DFT results

Formula & Space group & System & Functional & Remark & Result \\
\hline
CsTmZnTe₃ & #63 & Zr atom occupying a Tm lattice site (Zr_Tm), at the chemical potential limit most favorable to the defect & r2SCAN+rVV10 with HSE06 band edges & - & E_f(q = +1, EF = E_VBM) -0.75 eV; E_f(q = 0, EF = E_VBM) 0.39 eV; E_f(q = -1, EF = E_VBM) 2.24 eV \\
Bi₃ScO₆ & #148 & N atom occupying an O lattice site (N_O), 18f site at (0.02, 0.17, 0.88), most favorable growth conditions for the defect & r2SCAN with HSE06 band edges & further charges may be stable & E_f(q = +1, EF = E_VBM) 2.40 eV; E_f(q = 0, EF = E_VBM) 3.42 eV; E_f(q = -1, EF = E_VBM) 4.43 eV \\
ordered Mg₀.₇₅Cd₀.₂₅Te & #115 & Mg vacancy (V_Mg), 2f (0.5, 0.5, 0.25), growth limit minimizing the defect's ΔHf & r2SCAN+rVV10 with HSE06 band edges & - & E_f(q = +4, EF = E_VBM) 1.86 eV; E_f(q = +3, EF = E_VBM) 1.27 eV; E_f(q = +2, EF = E_VBM) 1.15 eV; E_f(q = 0, EF = E_VBM) 2.46 eV; E_f(q = -1, EF = E_VBM) 2.84 eV; E_f(q = -2, EF = E_VBM) 4.18 eV \\
Ba₂TeSe₂ & #139 & F atom occupying a Se lattice site (F_Se), at the chemical potential limit most favorable to the defect & r2SCAN+rVV10 with HSE06 band edges & - & E_f(q = +1, EF = E_VBM) 0.67 eV; E_f(q = 0, EF = E_VBM) 1.32 eV; E_f(q = -1, EF = E_VBM) 2.27 eV \\